| Formula | Space group | Method | Shortest distance from W to its first shell of neighbours [Å] | Longest distance from W to its first shell of neighbours [Å] |
|---|---|---|---|---|
| WMo6 | No. 12 | DFT (r2SCAN) | 2.736 | 2.737 |